Task: estimate the r²SCAN result for lead copper oxide (PbCu2O3) (No. 67).
Answer: density 8.24 g/cm3, formation energy ΔEcp relative to the most competing phases 33 meV atom⁻¹ and crystal binding energy relative to isolated atoms 4.08 eV atom⁻¹

Task: estimate the r²SCAN result for AgOCN (P21/m).
Answer: density 4.18 g/cm3, formation energy ΔEcp relative to the most competing phases 231 meV atom⁻¹ and crystal binding energy relative to isolated atoms 4.81 eV atom⁻¹
When AgOCN (P21/m) is measured, the density is 4 g/cm³ (cyanate).

Task: estimate the r²SCAN result for Eu2NI (R-3m).
Answer: density 7.44 g/cm3, crystal binding energy relative to isolated atoms 3.99 eV atom⁻¹ and total density of states (TDOS) at EF 0.53 per eV per atom

Task: estimate the r²SCAN result for calcium cobalt boride (CaCo2B2) (No. 70).
Answer: density 5.00 g/cm3, formation energy ΔEcp relative to the most competing phases 33 meV atom⁻¹, crystal binding energy relative to isolated atoms 5.10 eV atom⁻¹ and total density of states (TDOS) at EF 0.20 per eV per atom

Q: What does r²SCAN give for iron ruthenium phosphide (FeRuP) (No. 62)?
A: The density is 8.00 g/cm3, the crystal binding energy relative to isolated atoms is 5.20 eV atom⁻¹ and the total density of states (TDOS) at EF is 0.194 per eV per atom.

Task: estimate the r²SCAN result for potassium lithium aluminum fluoride (K2LiAl3F12) (No. 166).
Answer: density 2.80 g/cm3, formation energy ΔEcp relative to the most competing phases 22 meV atom⁻¹ and crystal binding energy relative to isolated atoms 5.01 eV atom⁻¹

Q: What does r²SCAN give for lanthanum manganese copper germanide (LaMnCuGe2) (No. 129)?
A: The density is 7.06 g/cm3, the formation energy ΔEcp relative to the most competing phases is 9 meV atom⁻¹, the crystal binding energy relative to isolated atoms is 4.38 eV atom⁻¹ and the total density of states (TDOS) at EF is 0.42 per eV per atom.

Q: What does r²SCAN give for zirconium nitride (Zr3N4) (No. 176)?
A: The density is 5.21 g/cm3 and the crystal binding energy relative to isolated atoms is 6.85 eV atom⁻¹.
In experiments on Zr3N4 (phase not stated), the density is 5.9 g/cm³.

Q: What does r²SCAN give for LuNi2Si2 (I4/mmm)?
A: The density is 8.12 g/cm3, the formation energy ΔEcp relative to the most competing phases is -56 meV atom⁻¹, the crystal binding energy relative to isolated atoms is 5.44 eV atom⁻¹ and the total density of states (TDOS) at EF is 0.59 per eV per atom.

Task: estimate the r²SCAN result for NaRe3O9 (P4/mmm).
Answer: density 7.45 g/cm3, formation energy ΔEcp relative to the most competing phases 17 meV atom⁻¹, crystal binding energy relative to isolated atoms 5.61 eV atom⁻¹ and total density of states (TDOS) at EF 0.24 per eV per atom

Q: What does PBE give for CsB2F7 (No. 42)?
A: The density is 2.69 g/cm3, the formation energy ΔEcp relative to the most competing phases is 15 meV atom⁻¹ and the crystal binding energy relative to isolated atoms is 5.07 eV atom⁻¹.

Task: estimate the r²SCAN result for KAgO2 (Cmcm).
Answer: density 3.95 g/cm3 and formation energy ΔEcp relative to the most competing phases 6 meV atom⁻¹